Computed values

Sc₃FeSn₃ intermetallic (space group C2/m) | r²SCAN | states at Fermi level with spin-orbit coupling: 0.54 per eV per atom
PdPtAgAu intermetallic (space group R3m) | r²SCAN | states at Fermi level with spin-orbit coupling: 0.66 per eV per atom
Ca₄Ag₃Bi intermetallic (space group R3̄m) | r²SCAN | states at Fermi level with spin-orbit coupling: 0.39 per eV per atom
Zr₂AuZn₂ intermetallic (space group C2/m) | r²SCAN | states at Fermi level with spin-orbit coupling: 0.75 per eV per atom
Sc₂AuGe₂ (scandium gold germanide) (space group P4/mbm) | r²SCAN | states at Fermi level with spin-orbit coupling: 0.46 per eV per atom
PmPo (space group Fm3̄m) | r²SCAN+rVV10 | states at Fermi level with spin-orbit coupling: 0.64 per eV per atom
tantalum digermanide (TaGe₂) (space group I4/mmm) | r²SCAN | states at Fermi level with spin-orbit coupling: 0.24 per eV per atom
Ag2AuZn (space group P4/mmm) | r²SCAN | states at Fermi level with spin-orbit coupling: 0.28 per eV per atom
Sc₇Hf intermetallic (space group Immm) | r²SCAN | states at Fermi level with spin-orbit coupling: 1.13 per eV per atom | cohesive energy with spin-orbit coupling: 4.18 eV/atom
Ca₃Mg₂Sb₄ (calcium magnesium antimonide) (space group C2/m) | r²SCAN+rVV10 | states at Fermi level with spin-orbit coupling: 0.13 per eV per atom
Fe2Pd5Au5 (space group C2/m) | r²SCAN | states at Fermi level with spin-orbit coupling: 0.51 per eV per atom
Hf₂Ni₆Ga intermetallic (space group P3̄m1) | r²SCAN | states at Fermi level with spin-orbit coupling: 0.47 per eV per atom
Pd₉Al₂Sn intermetallic (space group P4/mmm) | r²SCAN | states at Fermi level with spin-orbit coupling: 0.70 per eV per atom
platinum monoboride (PtB) (space group I4/mmm) | r²SCAN | states at Fermi level with spin-orbit coupling: 0.09 per eV per atom | cohesive energy with spin-orbit coupling: 5.87 eV/atom
Ta2RhSe6 (space group C2/m) | r²SCAN+rVV10 | states at Fermi level with spin-orbit coupling: 0.28 per eV per atom
Pd₆Pt₂Ge (palladium platinum germanide) (space group P1̄) | r²SCAN | states at Fermi level with spin-orbit coupling: 1.09 per eV per atom
Ag7Au3Zn (space group P3m1) | r²SCAN | states at Fermi level with spin-orbit coupling: 0.21 per eV per atom
Mg2Sn5 (space group Pmmn) | r²SCAN | states at Fermi level with spin-orbit coupling: 0.42 per eV per atom
Ba₂AuGa₂ intermetallic (space group C2/c) | r²SCAN | states at Fermi level with spin-orbit coupling: 0.44 per eV per atom
Ta₃O₈ (tantalum oxide) (space group Pmma) | r²SCAN | states at Fermi level with spin-orbit coupling: 0.24 per eV per atom | cohesive energy with spin-orbit coupling: 6.97 eV/atom
Ca₂Pt₃InGe₄ (calcium platinum indium germanide) (space group P4̄m2) | r²SCAN | states at Fermi level with spin-orbit coupling: 0.37 per eV per atom
La6Sb2As3Se (space group C2/m) | r²SCAN+rVV10 | states at Fermi level with spin-orbit coupling: 0.22 per eV per atom
TaRhCu intermetallic (space group Ama2) | r²SCAN | states at Fermi level with spin-orbit coupling: 0.43 per eV per atom | cohesive energy with spin-orbit coupling: 5.88 eV/atom
Ti₃RhPt₂ intermetallic (space group P4/mmm) | r²SCAN | states at Fermi level with spin-orbit coupling: 0.75 per eV per atom | cohesive energy with spin-orbit coupling: 5.81 eV/atom
GeLa₆Sb₂Se₃ (space group C2/m) | r²SCAN+rVV10 | states at Fermi level with spin-orbit coupling: 0.35 per eV per atom
Ag₂Au₅Ga intermetallic (space group Pbam) | r²SCAN | states at Fermi level with spin-orbit coupling: 0.28 per eV per atom
La₂Ni₃RuSn₄ intermetallic (space group P4̄m2) | r²SCAN | states at Fermi level with spin-orbit coupling: 0.54 per eV per atom
Mg₃InBi intermetallic (space group Cmcm) | r²SCAN+rVV10 | states at Fermi level with spin-orbit coupling: 0.31 per eV per atom
K₂Hg₂F₇ (potassium mercury fluoride) (space group Cmmm) | r²SCAN | states at Fermi level with spin-orbit coupling: 0.58 per eV per atom
BaPtSn₂ intermetallic (space group R3̄m) | r²SCAN | states at Fermi level with spin-orbit coupling: 0.35 per eV per atom
Sr₂Pd₆AuGe (strontium palladium gold germanide) (space group C2/m) | r²SCAN | states at Fermi level with spin-orbit coupling: 0.36 per eV per atom
BaAlSn intermetallic (space group P6₃/mmc) | r²SCAN | states at Fermi level with spin-orbit coupling: 0.55 per eV per atom